When Y2C3N6 [C2/m] is calculated with DFT-PBEsol, the volume of the conventional unit cell (22 atoms) is 274.6 Å³ and the volume per atom is 12.48 Å³.

When LiFeCr4S8 [F-43m] is calculated with DFT-r2SCAN, the volume of the conventional unit cell is 996.8 Å³ and the number of atoms in the cell is 56.

We ran DFT-PBE on orthorhombic Ni₅Ta₆B₄ [Immm, no. 71] and found that its volume of the conventional unit cell is 364.2 Å³, its number of formula units Z is 2 and its volume per atom is 12.14 Å³.

When B3 BeS is calculated with DFT-r2SCAN, the volume of the conventional unit cell is 115.4 Å³ and the number of formula units Z is 4.

We ran DFT-PBE on orthorhombic W₂ThYN₆ [Imm2, no. 44] and found that its volume of the conventional unit cell (20 atoms) is 246.6 Å³ and its volume per atom is 12.33 Å³.

We ran MACE-MPA-0 (machine-learned potential) on La2Au4AgPb [R-3m] and found that its volume of the conventional unit cell (hexagonal axes, 24 atoms) is 578.9 Å³.

We ran DFT-r2SCAN on antiperovskite BiCa₃N [Pm3̄m, no. 221] and found that its volume of the conventional unit cell (5 atoms) is 116.6 Å³.

We ran DFT-r2SCAN on orthorhombic BaSi₂ and found that its volume of the conventional unit cell is 708.6 Å³ and its number of atoms in the cell is 24.

We ran LAK on hexagonal Hf₂SrPbO₆ [P6̄m2, no. 187] and found that its volume of the conventional unit cell is 157.1 Å³, its number of formula units Z is 1 and its volume per atom is 15.71 Å³.

When rhombohedral Sn₂Pb₅Se₂Te₅ [R3m, no. 160] is calculated with GFN1-xTB (tight binding), the volume of the conventional unit cell (hexagonal axes) is 1155 Å³ and the number of atoms in the cell is 42.

When monoclinic CdTi₂Br₄ [C2/m, no. 12] is calculated with DFT-PBEsol, the volume of the conventional unit cell is 384.5 Å³, the number of atoms in the cell is 14 and the volume per atom is 27.47 Å³.

We ran MACE-MPA-0 (machine-learned potential) on hexagonal FeHf₆Se₂ [P6̄2m, no. 189] and found that its volume of the conventional unit cell (Z = 1) is 171.1 Å³ and its volume per atom is 19.01 Å³.

When orthorhombic Ti₂ZrN₃ [Fmmm, no. 69] is calculated with PET-OMat-S (machine-learned potential), the volume of the conventional unit cell is 254.6 Å³ and the number of atoms in the cell is 24.

We ran DFT-r2SCAN on orthorhombic AlScCu₂O₄ [Pbcn, no. 60] and found that its volume of the conventional unit cell (32 atoms) is 359.7 Å³.

We ran DFT-PBEsol on orthorhombic SnInCuSe₄ [Imma, no. 74] and found that its volume of the conventional unit cell is 664.5 Å³, its number of formula units Z is 4 and its volume per atom is 23.73 Å³.

We ran DFT-r2SCAN on hexagonal AlB [P6₃/mmc, no. 194] and found that its volume of the conventional unit cell is 84.32 Å³ and its number of formula units Z is 4.

We ran DFT-PBEsol on K2MgC2O6 [R-3m] and found that its volume of the conventional unit cell (hexagonal axes, Z = 3) is 395.7 Å³ and its volume per atom is 11.99 Å³.

When cubic Cd₃Sb₂P₄ [P4̄3m, no. 215] is calculated with DFT-PBE, the volume of the conventional unit cell (Z = 1) is 243.7 Å³ and the volume per atom is 27.08 Å³.

When orthorhombic CuCaSr [Pnma, no. 62] is calculated with DFT-r2SCAN, the volume of the conventional unit cell is 387.4 Å³, the number of atoms in the cell is 12 and the volume per atom is 32.28 Å³.

When tetragonal CuPtW [P4/nmm, no. 129] is calculated with AM05, the volume of the conventional unit cell is 83.68 Å³, the number of atoms in the cell is 6 and the volume per atom is 13.95 Å³.

When cubic MgNaF₃ [Pm3̄m, no. 221] is calculated with r²SCAN0, the volume of the conventional unit cell is 57.60 Å³, the number of atoms in the cell is 5 and the volume per atom is 11.52 Å³.

When ScNi2Pt2Au [Imm2] is calculated with PET-OMat-S (machine-learned potential), the volume of the conventional unit cell (Z = 2) is 183.3 Å³.

When tetragonal CdCuNiTi [P4mm, no. 99] is calculated with DFT-PBE, the volume of the conventional unit cell (Z = 1) is 60.22 Å³.

When tetragonal AlSc₃ [I4/mmm, no. 139] is calculated with DFT-r2SCAN, the volume of the conventional unit cell (8 atoms) is 174.7 Å³ and the volume per atom is 21.84 Å³.